Calculated properties

formula, symmetry, case, experimental value, method, remark, result
HgCsN, "C2/m, no. 12", -, -, r²SCAN+rVV10, -, mean Bader charge (Cs) 0.73 e; mean Bader charge (Hg) -0.38 e; mean Bader charge (N) -0.36 e
PtSi3C3Sn, "Pm, no. 6", -, -, r2SCAN, -, density 6.595 g/cm³; mean distance to the nearest neighbour 1.973 Å; lattice constant a 5.753 Å; lattice constant b 3.218 Å; lattice constant c 5.922 Å; β of the conventional cell 94.54 °
Al14Ta, "P4_2/mnm, no. 136", -, -, r2SCAN, -, reflectance (450 nm) 78 %; reflectance (550 nm) 77 %; reflectance (633 nm) 77 %; reflectance (650 nm) 78 %
CsGeSbI6, "P312, no. 149", -, -, r²SCAN+D3(BJ), -, lowest optical phonon at the zone centre (negative if imaginary) 19.28 cm⁻¹; mean electronic relative permittivity 4.556; long-wavelength refractive index (mean over directions) 2.135
Sn4CuNi3Ca2, "P-4m2, no. 115", -, -, r2SCAN, -, formation energy -0.38 eV per atom
HgMgNa2F6, "R3, no. 146", +0.5% uniaxial strain parallel to [1-100], -, r2SCAN, -, lowest optical phonon at the zone centre (negative if imaginary) 104.4 cm⁻¹; mean electronic relative permittivity 2.213; long-wavelength refractive index (mean over directions) 1.488
NiTa2O6, P42/mnm, "In substituting for Ta, 1 in 8", -, LDA, doubtful: it includes the strain energy of another functional's geometry, substitution energy 6.54 eV
tetragonal rutile tin dioxide, -, -, "shear modulus 101.7 GPa, Young's modulus 263 GPa (298 K), Poisson's ratio 0.29 (298 K), density 6.993 g/cm³ (cassiterite), bulk modulus 218 GPa (cassiterite, isothermal)", r2SCAN, -, shear modulus 98.4 GPa; Young's modulus 255 GPa; Poisson ratio 0.30; density 6.90 g/cm³; hydrostatic bulk modulus 203 GPa; universal anisotropy index 1.6